Calculated properties

r2SCAN run on Nb3Au2 on AlN(10-10) finished: specific interfacial energy = 1.98 J m-2
r2SCAN run on LaIrSn2 (space group Cmcm), recoil-free γ-ray resonance absorption by tin-119 finished: Sn isomer shift δ (vs. CaSnO3 or SnO2) = 1.86 mm/s, quadrupole splitting (QS) at the Sn site = -1.16 mm/s, Sn-site Vzz = 13.6 ×10²¹ V/m², EFG asymmetry parameter η at the Sn site = 0.42
HSE06 run on C10H8BrS8 (space group C2/c) finished: calculated Eg = 0.00 eV
r2SCAN with HSE06 band edges run on Si5O(PO4)6 (space group R-3), substitutional arsenic on the silicon site (AsSi), Wyck. 6c, x/a = 0, y/b = 0, z/c = 0.18 finished: unpaired-electron count n_unp at a net charge of +1 = 0.00, unpaired-electron count n_unp at a net charge of 0 = 1, unpaired-electron count n_unp at a net charge of -1 = 0.00